First-principles data

## hexagonal W₂Al (No. 194)
HSE06 results
volume of the unit cell (Z = 2): 91.57 Å³
volume per atom: 15.26 Å³

## rhombohedral Na₂TlMnCl₆ (No. 146)
r2SCAN+U+rVV10 results
unit cell volume (hexagonal axes, Z = 6): 1512 Å³

## rhombohedral BiGa₂FeO₆ (No. 146)
HSE06 results
remark: not the ground state
volume of the unit cell (hexagonal axes): 330.9 Å³
number of atoms in the cell: 30

## cubic NiAlSb (No. 216)
PET-OMat-S (machine-learned potential) results
unit cell volume: 211.8 Å³
number of formula units Z: 4
volume per atom: 17.65 Å³

## Bi2O2S (I4/mmm)
PET-OMat-S (machine-learned potential) results
unit cell volume (10 atoms): 181.1 Å³

## trigonal GaAl₂Sb₃ (No. 156)
PET-OMat-S (machine-learned potential) results
unit cell volume (Z = 2): 362.1 Å³
volume per atom: 30.18 Å³

## tetragonal CoNiSi₄ (No. 123)
GFN1-xTB (tight binding) results
unit cell volume (Z = 1): 85.00 Å³
volume per atom: 14.17 Å³

## trigonal ScGa₄AlSb₆ (No. 156)
PBEsol results
unit-cell volume: 355.5 Å³
number of formula units Z: 1

## triclinic Cu₂ZnGeTe₂Se₂ (No. 1)
HSE06 results
volume of the conventional unit cell (Z = 1): 197.8 Å³

## rhombohedral AsP₃ (No. 160)
rev-vdW-DF2 results
cell volume (hexagonal axes): 238.1 Å³
number of formula units Z: 3

## tetragonal Li₂Zn₃SiAs₄ (No. 121)
r2SCAN results
volume of the conventional unit cell: 376.4 Å³
number of formula units Z: 2

## monoclinic Bi₂MgTiO₆ (No. 14)
r2SCAN results
unit cell volume (20 atoms): 241.0 Å³
volume per atom: 12.05 Å³